Experimental results

formula, source, conventional cell volume [Å³]
"ZrFe2 (MgCu2 type, Fd-3m, 24 atoms per cell)", experimental, 351